Computed values

r2SCAN run on Rh4Pt8In intermetallic (space group #12) finished: total magnetic moment per atom = 0.5 μB/atom
r2SCAN run on yttrium manganese nickel germanide (Y2MnNi2Ge5) (space group #72) finished: total magnetic moment per atom = 0.0 μB/atom